{"compound": "tetragonal Yb5Co4Ge10", "space_group": "P4/mbm, no. 127", "experiment": "density = 9.1812 g/cm³ (single crystal, 293 K, X-ray density, single-crystal X-ray diffraction)", "method": "r2SCAN", "E_hull [meV per atom]": 13, "cohesive energy E_c [eV/atom]": 4.09, "density of states at the Fermi level [per eV per atom]": 1.08, "band-structure Sommerfeld coefficient γ_band [mJ/(mol K²)]": 48.4, "ρ_calc [g/cm3]": 9.12, "formation energy with SOC [eV/atom]": -0.536}
{"compound": "rhombohedral MgAm6WO12", "space_group": "R-3, no. 148", "method": "r2SCAN+U", "E_hull [meV per atom]": 95, "density of states at the Fermi level [per eV per atom]": 0.28, "band-structure Sommerfeld coefficient γ_band [mJ/(mol K²)]": 13.4, "ρ_calc [g/cm3]": 10.39, "Fermi-level DOS including spin-orbit effects [per eV per atom]": 0.31}
{"compound": "orthorhombic LaMgIn", "space_group": "Imma, no. 74", "method": "r2SCAN", "E_hull [meV per atom]": 51, "cohesive energy E_c [eV/atom]": 3.17, "density of states at the Fermi level [per eV per atom]": 0.52, "band-structure Sommerfeld coefficient γ_band [mJ/(mol K²)]": 3.69, "ρ_calc [g/cm3]": 5.69}
{"compound": "Sc4Ru2ZnGa", "space_group": "R-3m", "method": "r2SCAN", "E_hull [meV per atom]": 53, "cohesive energy E_c [eV/atom]": 4.71, "density of states at the Fermi level [per eV per atom]": 0.55, "band-structure Sommerfeld coefficient γ_band [mJ/(mol K²)]": 10.32, "ρ_calc [g/cm3]": 6.21}
{"compound": "Ti2Co2CuAl5", "space_group": "P4/mbm", "method": "r2SCAN", "E_hull [meV per atom]": 118, "cohesive energy E_c [eV/atom]": 4.44, "density of states at the Fermi level [per eV per atom]": 0.35, "band-structure Sommerfeld coefficient γ_band [mJ/(mol K²)]": 8.3, "ρ_calc [g/cm3]": 4.86}
{"compound": "orthorhombic Pd3Zn5", "space_group": "Cmmm, no. 65", "method": "r2SCAN", "E_hull [meV per atom]": 18, "cohesive energy E_c [eV/atom]": 2.93, "density of states at the Fermi level [per eV per atom]": 0.33, "band-structure Sommerfeld coefficient γ_band [mJ/(mol K²)]": 6.32, "ρ_calc [g/cm3]": 9.58}
{"compound": "Pd6Au5Al", "space_group": "Immm", "method": "r2SCAN", "E_hull [meV per atom]": 0.0, "cohesive energy E_c [eV/atom]": 4.07, "density of states at the Fermi level [per eV per atom]": 0.27, "band-structure Sommerfeld coefficient γ_band [mJ/(mol K²)]": 7.7, "ρ_calc [g/cm3]": 14.35, "formation energy with SOC [eV/atom]": -0.293}
{"compound": "monoclinic Gd3Pd2", "space_group": "P21/c, no. 14", "method": "r2SCAN", "E_hull [meV per atom]": 35, "density of states at the Fermi level [per eV per atom]": 0.71, "band-structure Sommerfeld coefficient γ_band [mJ/(mol K²)]": 8.35, "ρ_calc [g/cm3]": 9.27}
{"compound": "tetragonal Fe7SnN2", "space_group": "P4/mmm, no. 123", "method": "r2SCAN", "E_hull [meV per atom]": 94, "cohesive energy E_c [eV/atom]": 4.53, "density of states at the Fermi level [per eV per atom]": 0.46, "band-structure Sommerfeld coefficient γ_band [mJ/(mol K²)]": 10.8, "ρ_calc [g/cm3]": 7.74, "formation energy with SOC [eV/atom]": 0.017}
{"compound": "PrRuSi2", "space_group": "P21/m", "method": "r2SCAN", "E_hull [meV per atom]": 0.0, "density of states at the Fermi level [per eV per atom]": 0.39, "band-structure Sommerfeld coefficient γ_band [mJ/(mol K²)]": 3.68, "ρ_calc [g/cm3]": 6.61}
{"compound": "orthorhombic La3CuN", "space_group": "Pnma, no. 62", "method": "r2SCAN", "E_hull [meV per atom]": 0.0, "cohesive energy E_c [eV/atom]": 4.80, "density of states at the Fermi level [per eV per atom]": 0.60, "band-structure Sommerfeld coefficient γ_band [mJ/(mol K²)]": 7.05, "ρ_calc [g/cm3]": 6.62}
{"compound": "tetragonal Ca2MgAg", "space_group": "P4/mmm, no. 123", "method": "r2SCAN", "E_hull [meV per atom]": 48, "cohesive energy E_c [eV/atom]": 2.36, "density of states at the Fermi level [per eV per atom]": 0.80, "band-structure Sommerfeld coefficient γ_band [mJ/(mol K²)]": 7.52, "ρ_calc [g/cm3]": 3.14}
{"compound": "tetragonal BaAu2Bi4", "space_group": "P42/mnm, no. 136", "method": "r2SCAN+rVV10", "E_hull [meV per atom]": 68, "cohesive energy E_c [eV/atom]": 3.20, "density of states at the Fermi level [per eV per atom]": 0.47, "band-structure Sommerfeld coefficient γ_band [mJ/(mol K²)]": 7.70, "ρ_calc [g/cm3]": 11.03, "formation energy with SOC [eV/atom]": -0.321}
{"compound": "orthorhombic SmIrGe2", "space_group": "Immm, no. 71", "method": "r2SCAN", "remark": "4f levels left out", "E_hull [meV per atom]": 0.0, "density of states at the Fermi level [per eV per atom]": 0.31, "band-structure Sommerfeld coefficient γ_band [mJ/(mol K²)]": 2.92, "ρ_calc [g/cm3]": 10.42, "formation energy with SOC [eV/atom]": -0.883}
{"compound": "monoclinic ThRuIn", "space_group": "C2/m, no. 12", "method": "r2SCAN", "E_hull [meV per atom]": 0.0, "cohesive energy E_c [eV/atom]": 5.46, "density of states at the Fermi level [per eV per atom]": 0.44, "band-structure Sommerfeld coefficient γ_band [mJ/(mol K²)]": 3.09, "ρ_calc [g/cm3]": 10.67, "formation energy with SOC [eV/atom]": -0.578}
{"compound": "monoclinic Sc2Ir2GaAl3", "space_group": "Cm, no. 8", "method": "r2SCAN", "E_hull [meV per atom]": 84, "cohesive energy E_c [eV/atom]": 5.37, "density of states at the Fermi level [per eV per atom]": 0.55, "band-structure Sommerfeld coefficient γ_band [mJ/(mol K²)]": 10.48, "ρ_calc [g/cm3]": 7.59, "formation energy with SOC [eV/atom]": -0.876}
{"compound": "orthorhombic CoRuIr2O8", "space_group": "Cmmm, no. 65", "method": "r2SCAN+U", "E_hull [meV per atom]": 0.0, "density of states at the Fermi level [per eV per atom]": 0.14, "band-structure Sommerfeld coefficient γ_band [mJ/(mol K²)]": 4.0, "ρ_calc [g/cm3]": 8.87, "formation energy with SOC [eV/atom]": -1.151}
{"compound": "monoclinic CoRu3As8", "space_group": "P2/m, no. 10", "method": "r2SCAN", "E_hull [meV per atom]": 14, "cohesive energy E_c [eV/atom]": 4.28, "density of states at the Fermi level [per eV per atom]": 0.09, "band-structure Sommerfeld coefficient γ_band [mJ/(mol K²)]": 2.6, "ρ_calc [g/cm3]": 8.07}
{"compound": "η-W3Mn3C", "method": "r2SCAN", "E_hull [meV per atom]": 68, "cohesive energy E_c [eV/atom]": 5.87, "density of states at the Fermi level [per eV per atom]": 0.41, "band-structure Sommerfeld coefficient γ_band [mJ/(mol K²)]": 6.79, "ρ_calc [g/cm3]": 13.54, "formation energy with SOC [eV/atom]": 0.026}
{"compound": "hexagonal Ba3Sr3Ag2In", "space_group": "P-62m, no. 189", "method": "r2SCAN", "E_hull [meV per atom]": 51, "cohesive energy E_c [eV/atom]": 2.42, "density of states at the Fermi level [per eV per atom]": 0.96, "band-structure Sommerfeld coefficient γ_band [mJ/(mol K²)]": 20.34, "ρ_calc [g/cm3]": 4.50}
{"compound": "tetragonal Mg5Pd4In", "space_group": "P4/mmm, no. 123", "method": "r2SCAN", "E_hull [meV per atom]": 0.0, "cohesive energy E_c [eV/atom]": 3.35, "density of states at the Fermi level [per eV per atom]": 0.36, "band-structure Sommerfeld coefficient γ_band [mJ/(mol K²)]": 8.4, "ρ_calc [g/cm3]": 6.45}
{"compound": "tetragonal TaNiRhGa", "space_group": "I-4m2, no. 119", "method": "r2SCAN", "E_hull [meV per atom]": 67, "cohesive energy E_c [eV/atom]": 5.72, "density of states at the Fermi level [per eV per atom]": 0.12, "band-structure Sommerfeld coefficient γ_band [mJ/(mol K²)]": 1.12, "ρ_calc [g/cm3]": 12.23, "formation energy with SOC [eV/atom]": -0.493}
{"compound": "hexagonal Ca2AgAuP2", "space_group": "P-6m2, no. 187", "method": "r2SCAN", "E_hull [meV per atom]": 14, "cohesive energy E_c [eV/atom]": 3.80, "density of states at the Fermi level [per eV per atom]": 0.012, "band-structure Sommerfeld coefficient γ_band [mJ/(mol K²)]": 0.18, "ρ_calc [g/cm3]": 5.94, "formation energy with SOC [eV/atom]": -0.938}
{"compound": "tetragonal Sc2MgCBi", "space_group": "P4/mmm, no. 123", "method": "r2SCAN", "E_hull [meV per atom]": 16, "cohesive energy E_c [eV/atom]": 4.54, "density of states at the Fermi level [per eV per atom]": 0.37, "band-structure Sommerfeld coefficient γ_band [mJ/(mol K²)]": 4.40, "ρ_calc [g/cm3]": 5.99, "formation energy with SOC [eV/atom]": -0.587}
{"compound": "rhombohedral SrSn2P2", "space_group": "R-3m, no. 166", "method": "r2SCAN+rVV10", "E_hull [meV per atom]": 0.0, "cohesive energy E_c [eV/atom]": 3.82, "density of states at the Fermi level [per eV per atom]": 0.03, "band-structure Sommerfeld coefficient γ_band [mJ/(mol K²)]": 0.35, "ρ_calc [g/cm3]": 4.99, "formation energy with SOC [eV/atom]": -0.617}
{"compound": "hexagonal Gd2RuAl3", "space_group": "P63/mmc, no. 194", "method": "r2SCAN", "E_hull [meV per atom]": 0.0, "cohesive energy E_c [eV/atom]": 4.81, "density of states at the Fermi level [per eV per atom]": 0.53, "band-structure Sommerfeld coefficient γ_band [mJ/(mol K²)]": 7.50, "ρ_calc [g/cm3]": 7.06}
{"compound": "Ba4PdP", "space_group": "C2/m", "method": "r2SCAN+rVV10", "E_hull [meV per atom]": 57, "cohesive energy E_c [eV/atom]": 3.50, "density of states at the Fermi level [per eV per atom]": 0.55, "band-structure Sommerfeld coefficient γ_band [mJ/(mol K²)]": 7.80, "ρ_calc [g/cm3]": 3.98}
{"compound": "cubic Th3Ni3Sn4", "space_group": "I-43d, no. 220", "method": "r2SCAN", "E_hull [meV per atom]": 20, "cohesive energy E_c [eV/atom]": 5.12, "density of states at the Fermi level [per eV per atom]": 1.08, "band-structure Sommerfeld coefficient γ_band [mJ/(mol K²)]": 25.4, "ρ_calc [g/cm3]": 9.94, "formation energy with SOC [eV/atom]": -0.647}
{"compound": "hexagonal PaNi2H6", "space_group": "P6/mmm, no. 191", "method": "r2SCAN", "E_hull [meV per atom]": 0.0, "cohesive energy E_c [eV/atom]": 3.60, "density of states at the Fermi level [per eV per atom]": 0.22, "band-structure Sommerfeld coefficient γ_band [mJ/(mol K²)]": 4.59, "ρ_calc [g/cm3]": 8.66, "formation energy with SOC [eV/atom]": -0.299}
{"compound": "orthorhombic Y3GaC3", "space_group": "Pmma, no. 51", "method": "r2SCAN", "E_hull [meV per atom]": 6, "cohesive energy E_c [eV/atom]": 5.98, "density of states at the Fermi level [per eV per atom]": 0.30, "band-structure Sommerfeld coefficient γ_band [mJ/(mol K²)]": 4.97, "ρ_calc [g/cm3]": 4.98}
{"compound": "monoclinic K2MnU2S6", "space_group": "C2/m, no. 12", "method": "r2SCAN+rVV10", "E_hull [meV per atom]": 39, "cohesive energy E_c [eV/atom]": 4.86, "density of states at the Fermi level [per eV per atom]": 0.20, "band-structure Sommerfeld coefficient γ_band [mJ/(mol K²)]": 5.1, "ρ_calc [g/cm3]": 4.49, "formation energy with SOC [eV/atom]": -1.614}
{"compound": "orthorhombic YbRhIn", "space_group": "Pnma, no. 62", "method": "r2SCAN", "E_hull [meV per atom]": 0.0, "cohesive energy E_c [eV/atom]": 4.02, "density of states at the Fermi level [per eV per atom]": 0.96, "band-structure Sommerfeld coefficient γ_band [mJ/(mol K²)]": 6.78, "ρ_calc [g/cm3]": 10.3, "formation energy with SOC [eV/atom]": -0.754}